Computed values

formula  symmetry  case  method  remark  result
alpha-quartz SiO2  P3221  Al on Si's site next to As on Si's site  PBE0  -  (0/+) CTL above the VBM 0.82 eV; (2-/0) CTL above the VBM 5.91 eV
stannite CuZn2GaS4  -  magnesium dopant on a copper site (Mg_Cu)  r2SCAN with HSE06 band edges  -  (0/+) CTL above the VBM 2.60 eV; (0/+) CTL below the CBM 0.03 eV
Pb2ZrTiO6  R3m  Ni on Ti's site  r2SCAN with HSE06 band edges  -  (4-/2-) CTL above the VBM 3.62 eV
orthorhombic perovskite lanthanum yttrium oxide  -  fluorine dopant on an oxygen site (F_O), Wyckoff 8d, x = 0.19, y = 0.57, z = 0.69  r2SCAN with HSE06 band edges  further charges may be stable  (0/+) CTL above the VBM 5.33 eV; (0/+) CTL below the CBM 0.98 eV; (-/0) CTL above the VBM 5.33 eV; (-/0) CTL below the CBM 0.98 eV
yttrium(III) telluride  R-3m, no. 166  yttrium self-interstitial (Y_i)  r2SCAN+rVV10 with HSE06 band edges  further charges may be stable  (2+/3+) CTL above the VBM 0.61 eV; (2+/3+) CTL below the CBM 0.90 eV; (+/2+) CTL above the VBM 0.99 eV; (+/2+) CTL below the CBM 0.52 eV
AgPtO2  P2/m  interstitial H  DFT-HSE06  -  (0/+) CTL above the VBM 1.61 eV; (0/+) CTL below the CBM 0.04 eV; (-/0) CTL above the VBM 1.61 eV; (-/0) CTL below the CBM 0.04 eV
fibrous red phosphorus  -  substitutional sulfur (S_P), crystallographic site 2i, (x, y, z) = (0.29, 0.37, 0.33)  r2SCAN+rVV10 with HSE06 band edges  -  (0/+) CTL above the VBM 0.78 eV; (0/+) CTL below the CBM 1.56 eV; (-/0) CTL above the VBM 1.74 eV; (-/0) CTL below the CBM 0.61 eV
cubic Hf3N4  I-43d  interstitial Hf  r2SCAN with HSE06 band edges  further charges may be stable  (2+/4+) CTL above the VBM 0.89 eV; (2+/4+) CTL below the CBM 1.06 eV; (+/2+) CTL above the VBM 1.79 eV; (+/2+) CTL below the CBM 0.15 eV
Lu2WO6  P212121  Mn on W's site  DFT-HSE06  further charges may be stable  (3-/2-) CTL above the VBM 4.16 eV; (3-/2-) CTL below the CBM 0.81 eV
gallium(III) telluride  Cc, no. 9  tellurium-on-gallium antisite (Te_Ga), 4a (0.03, 0.25, 0.5)  r2SCAN+rVV10 with HSE06 band edges  -  (3-/2-) CTL above the VBM 1.24 eV; (3-/2-) CTL below the CBM 0.11 eV
B4 zinc oxide  -  tin dopant on a zinc site paired with a magnesium dopant on a zinc site (Sn_Zn–Mg_Zn)  PBE0  -  (+/2+) CTL above the VBM 2.71 eV
YWN3  P2_1/m, no. 11  oxygen dopant on a nitrogen site (O_N), Wyckoff 2e, x = 0.07, y = 0.25, z = 0.65  r2SCAN with HSE06 band edges  further charges may be stable  (0/+) CTL above the VBM 2.17 eV; (0/+) CTL below the CBM 0.22 eV
theta-alumina  -  aluminum vacancy defect paired with a magnesium dopant on an aluminum site (Vac_Al–Mg_Al)  DFT-r2SCAN  the host may rearrange around Mg_Al–v_Al(+1); Mg_Al–v_Al can rearrange into a lower defect  (-/+) CTL above the VBM 0.01 eV
wurtzite aluminum nitride  -  zinc dopant on an aluminum site paired with a calcium dopant on an aluminum site (Zn_Al–Ca_Al)  PBE0  -  (0/+) CTL above the VBM 0.78 eV; (-/0) CTL above the VBM 1.28 eV; (2-/-) CTL above the VBM 2.35 eV
inverse spinel magnesium orthostannate  Imma, no. 74  oxygen vacancy defect (Vac_O), Wyck. 8h, x/a = 0, y/b = 0.02, z/c = 0.24  r2SCAN with HSE06 band edges  further charges may be stable  (+/2+) CTL above the VBM 2.46 eV; (+/2+) CTL below the CBM 2.02 eV; (0/+) CTL above the VBM 2.82 eV; (0/+) CTL below the CBM 1.66 eV
MgAl2O4 spinel  Fd-3m  Mg on Al's site  r2SCAN with HSE06 band edges  further charges may be stable  (-/0) CTL above the VBM 1.67 eV; (-/0) CTL below the CBM 5.51 eV